Calculated properties

GGA-PBEsol run on ScInAlN3 in I4mm finished: unit-cell volume = 130.6 Å³, number of formula units Z = 2
vdW-DF2 run on Ti₆C₃N₂ in C2/m finished: unit-cell volume (22 atoms) = 251.4 Å³, volume per atom = 11.43 Å³
r²SCAN run on LiWAsO₆ in P4₂nm finished: unit-cell volume = 180.0 Å³, number of atoms in the cell = 18
GGA-PBEsol run on ScNb2Pt6Ni3 in C2/m finished: unit-cell volume = 345.0 Å³, number of atoms in the cell = 24
rev-vdW-DF2 run on LiBiS in P21/m finished: unit-cell volume (6 atoms) = 146.7 Å³, volume per atom = 24.45 Å³
DFT-LDA run on In₂GaP₂As in P3̄m1 finished: unit-cell volume (Z = 1) = 116.0 Å³
r²SCAN run on HfV₂ in I4₁/amd finished: unit-cell volume (Z = 4) = 201.1 Å³, volume per atom = 16.76 Å³
r²SCAN run on TaV₃Cu₂ in Pm finished: unit-cell volume (6 atoms) = 81.37 Å³
r²SCAN run on TlNO₃ in R3m (remark: doubtful: it relaxed to a cell whose proportions differ from the given one's by over 8%) finished: unit-cell volume (hexagonal axes) = 247.4 Å³, number of atoms in the cell = 15
GGA-PBEsol run on Tl₃InTe₂ in Cm finished: unit-cell volume (24 atoms) = 802.9 Å³
DFT-LDA run on Sb₈Te₉ in R3̄m finished: unit-cell volume (hexagonal axes, 51 atoms) = 1591 Å³
GGA-PBEsol run on Ca₈Bi₃PO₂ in Amm2 finished: unit-cell volume (Z = 2) = 695.7 Å³
r²SCAN run on CaAuP in Cmcm finished: unit-cell volume = 249.7 Å³, number of atoms in the cell = 12
GGA-PBEsol run on TiIrSi2 in Pmn21 finished: unit-cell volume (Z = 2) = 110.8 Å³
DFT-LDA run on hcp Sr in P6₃/mmc finished: unit-cell volume (2 atoms) = 92.23 Å³, volume per atom = 46.12 Å³
SCAN+rVV10 run on TaCuNi in P6₃/mmc finished: unit-cell volume = 78.20 Å³, number of formula units Z = 2, volume per atom = 13.03 Å³
r²SCAN run on NbMoB₃ in Cmcm finished: unit-cell volume (20 atoms) = 193.2 Å³
BLYP run on CuAgZnBr₄ in P222 finished: unit-cell volume = 209.8 Å³, number of atoms in the cell = 7
PET-MAD-S 1.6 (machine-learned potential) run on Zr₂Au₄Cd₃ in C2/m finished: unit-cell volume (Z = 2) = 350.1 Å³, volume per atom = 19.45 Å³
revPBE+D3 run on HoAu₃ in Pmmn finished: unit-cell volume = 150.7 Å³, number of atoms in the cell = 8
WC run on cuprite (Cu₂O) finished: unit-cell volume (Z = 2) = 76.66 Å³
B1WC run on In₃Al₃Sb₂As₄ in P3m1 finished: unit-cell volume = 325.8 Å³, number of formula units Z = 1
HSE run on BaAu₂O₄ in Cmmm finished: unit-cell volume (14 atoms) = 248.9 Å³
PBE+U run on MnFeAs₂O₇ in C2 finished: unit-cell volume (22 atoms) = 285.8 Å³
PET-OMat-S (machine-learned potential) run on Mn2CoPb3 in Cmmm finished: unit-cell volume = 245.5 Å³, number of atoms in the cell = 12
HSE run on Mg₂V₂O₇ in P1̄ finished: unit-cell volume (22 atoms) = 267.4 Å³
vdW-DF3-opt1 run on Nb₅Si in Cmmm finished: unit-cell volume (Z = 2) = 202.8 Å³
HSE run on LaYCu₄Si₄ in Cmmm finished: unit-cell volume = 329.3 Å³, number of atoms in the cell = 20
r²SCAN run on PrRu₂B₂ in Fddd finished: unit-cell volume (Z = 8) = 597.6 Å³
PBE+D3(BJ) run on ZrTeSe in P3m1 finished: unit-cell volume = 78.74 Å³, number of formula units Z = 1
r²SCAN run on SrCaPt₄Sb₄ in P4mm finished: unit-cell volume = 230.8 Å³, number of formula units Z = 1
r2SCANh run on ilmenite-type LiNbO₃ finished: unit-cell volume (hexagonal axes, 30 atoms) = 331.8 Å³